Simulation summary

Fe2Rh3Al (No. 65); r2SCAN; mean interband ε″ (800–2500 nm) 24
1T-PtS2, sulfur-site chlorine; r2SCAN+rVV10 with HSE06 band edges; ZPL for capture of a valence-band hole (initial charge state 0) 0.77 eV; lattice reorganization energy λ (h⁺ capture, initial q = 0) 0.19 eV; average phonon energy for hole capture in charge state 0 28 meV; lower-bound Huang-Rhys factor for capture of a hole by the defect with charge 0 6.6; classical activation energy for non-radiative capture of a hole by the defect with charge 0 0.45 eV; luminescence peak if a centre of charge 0 captures a hole radiatively 0.58 eV
Bi4FeS7 (No. 12); r2SCAN; splitting between the top valence band and the next same-spin band 0.62 eV
NiGaO2 (No. 11); r2SCAN; D_calc 6.16 g/cm³; energy above the lowest-energy combination of other phases 181 meV/atom; cohesive energy 4.74 eV atom⁻¹
Ba2TiSnO6 (No. 225); r2SCAN; mean net atomic charge of Ba from Bader analysis 1.58 e; mean net atomic charge of Ti from Bader analysis 2.34 e; mean net atomic charge of Sn from Bader analysis 2.54 e; mean net atomic charge of O from Bader analysis -1.34 e
La4GeN2 (No. 63); r2SCAN; N NQCC (absolute value) 0.671 MHz; highest NQR transition frequency for N 0.506 MHz
Cu2GeSe0.733S2.267 (No. 44), random solid solution; HSE06; calculated band gap Eg 0.5 eV
C6H22N4O16P4Zn4 (P-1); r2SCAN+rVV10; Pugh's ratio B/G 2.16; speed of sound (longitudinal) 5.25 km s⁻¹; speed of sound (transverse waves) 2.81 km s⁻¹; mean acoustic wave velocity 3.14 km s⁻¹; TD 457 K; minimum phonon thermal conductivity 1.4 W/m-K
Sn3Si5C6Ge2 (No. 156), +1.6% biaxial strain in the (0001) plane; rev-vdW-DF2; average volume per atom 16 Å3/atom
NbRuTe (R-3m); HSE06; calculated band gap Eg 0.0 eV
AgPdTi2F11 (No. 12); r2SCAN; Ag-site Vzz 7.05 ×10²¹ V/m²; EFG asymmetry (Ag) 0.63; Ti-site Vzz -5.45 ×10²¹ V/m²; EFG asymmetry (Ti) 0.82; Ti NQCC (absolute value) 32.5 MHz; highest NQR transition frequency for Ti 6.47 MHz
NiRuGaAl (Pmmm); r2SCAN; stiffness matrix element C11 317 GPa; stiffness matrix element C12 147 GPa; stiffness matrix element C13 155 GPa; stiffness matrix element C22 343 GPa; stiffness matrix element C23 103 GPa; stiffness matrix element C33 364 GPa
SrFeOSe (No. 62); r2SCAN; net spin moment 0.0 μB per atom
Sc3WN5 (No. 2); r2SCAN; calculated smallest direct band-gap energy Eg,dir 1.18 eV
BeAl2SiN4 (No. 121), vacancy on the silicon sublattice, in the growth that favours it most; r2SCAN with HSE06 band edges; defect formation energy of the -3 charge state for EF at the valence band edge 17.75 eV; defect formation energy of the -4 charge state for EF at the valence band edge 22.33 eV
Mn4Co3 (No. 148); PBEsol+DMFT at 600 K with a fixed double counting; percentage of magnetic-ion-derived states at the poorer edge of the DMFT gap Eg, reported as 0 if Eg is zero or set by a wide band 0.00 %
CdZnSe2 (P-4m2); r2SCAN+rVV10; average volume per atom 25 Å3/atom
PbClI (No. 156), two-dimensional (2D) nanosheet, 1 layer; HSE06 (remark: doubtful); VBM depth below vacuum 7.3 eV
LaCoNiGe2 (No. 119); r2SCAN; shear modulus μ 68.6 GPa; modulus of elasticity in tension 170 GPa; Poisson coefficient 0.24; D_calc 7.67 g/cm³; bulk modulus of elasticity 110 GPa; Ranganathan–Ostoja-Starzewski anisotropy index 0.20
tetragonal PbTiO3(100)/rhombohedral BaTiO3(11-20) interface; r2SCAN+rVV10 with HSE06 band edges; band offset VBM(PbTiO3) − VBM(BaTiO3) 1.25 eV; band offset CBM(PbTiO3) − CBM(BaTiO3) 0.438 eV
MgP2O6 (No. 15); r2SCAN; electron–LO-phonon coupling constant αe 2.00; polaron binding energy E_pol (electron) 178 meV; electron effective mass including polaronic renormalisation 0.75 m_0; Fröhlich α (holes) 5.18; Eb (hole polaron) 479 meV; average energy of the polar longitudinal-optic modes 87 meV
Nb4VSn2 (No. 166); r2SCAN; Nb 4d orbital occupancy per atom 4.3; centroid of the occupied Nb 4d PDOS (EF = 0) -1.85 eV; V 3d orbital occupancy per atom 3.9; centroid of the occupied V 3d PDOS (EF = 0) -1.56 eV; Sn 5s orbital occupancy per atom 1.3; centroid of the occupied Sn 5s PDOS (EF = 0) -8.24 eV
ScWMoO6 (No. 163); r2SCAN+U; Mo-site Vzz 1.12 ×10²¹ V/m²; EFG asymmetry (Mo) 0.00; Mo NQCC (absolute value) 0.595 MHz; highest NQR transition frequency for Mo 0.178 MHz; O-site Vzz 4.00 ×10²¹ V/m²; EFG asymmetry (O) 0.65
Pd4AgO8 (No. 12), (110) face, 10.4 Å film; HSE12s; calculated band gap Eg 0.0 eV